First-principles data

| Compound | Space group | Case | Theory | Remark | Result |
|---|---|---|---|---|---|
| Pd5Al2Ge | Pbam, no. 55 | - | r²SCAN | - | unscreened Drude ħω_p 4.45 eV; lowest principal unscreened plasma frequency 3.93 eV; lowest plasmon energy 18.70 eV; plasmonic quality factor −ε1/ε2 at 633 nm 0.25; opaque-surface solar absorptance α_sol 37 %; luminous transmittance of a 10 nm thick film 31 % |
| Ti8CN | Fm-3m, no. 225 | - | r²SCAN | - | softest optical mode frequency at q = 0 (negative if unstable) 109.4 cm⁻¹ |
| Ni10O9(OH)2 | P-3m1 | - | r2SCAN+U+rVV10 | - | net magnetic moment μ 0.00 μB/atom |
| TlCu2S2 | I4/mmm | (101) surface, ending in S over Cu | r²SCAN | - | surface energy per unit area 0.42 J/m² |
| CsCl-type cesium bromide | Pm-3m, no. 221 | electron carriers | r2SCAN + spin-orbit coupling | - | thermoelectric power at 600 K and a carrier density of 1e+18 cm⁻³ -600 μV/K; thermoelectric power at 600 K and a carrier density of 1e+19 cm⁻³ -403 μV/K; thermoelectric power at 600 K and a carrier density of 1e+20 cm⁻³ -212 μV/K; thermoelectric power at 600 K and a carrier density of 1e+21 cm⁻³ -69 μV/K |
| corundum (alumina) | - | C-Cu pair (C_O–Cu_i) | HSE | C_O–Cu_i(+8) may not be converged; a level of C_O–Cu_i may be missing | total magnetic moment in charge state +8 1 μB |
| Zr2Nb2Rh | I4/mmm, no. 139 | - | r²SCAN | - | intraband plasma frequency Ωp 4.6 eV; vF,rms 0.40 ×10⁶ m/s; electron–phonon coupling-weighted log-average phonon energy ħω_log 16 meV; Allen–Dynes root-mean-square phonon frequency ω2 18 meV; electron-phonon coupling constant λ times mean square phonon energy 230 meV²; phonon energy ħω where cumulative λ(ω) reaches λ/2 18 meV |
| Ba2FeIrO6 | P-3m1, no. 164 | - | HSE | - | maximum absolute site-projected moment within Fe spheres 4.01 μB; maximum absolute site-projected moment within Ir spheres 0.98 μB; maximum absolute site-projected moment within O spheres 0.24 μB |
| (100) BaCaPt surface | P4/nmm, no. 129 | d_slab = 4.7 Å | r2SCAN+rVV10 | doubtful | density of states N(E) averaged over approximately EF ± 0.2 eV 0.723 states/eV per atom |
| Pb3GeSe4 | R-3m, no. 166 | fixed Pb3SnSe4 cell | HSE | - | computed minimum direct energy gap 0.786 eV |
| Cd3PbS4 | Pm-3m, no. 221 | - | GGA-PBEsol | - | compression modulus 74 GPa |
| B2 MnPd | - | strained +3.6% in shear between [110] and [001] | PBEsol+DMFT | not the ground state | largest long-lived d-shell local moment in the paramagnetic state 3.976 μB; maximum equal-time d-shell moment 4.053 μB |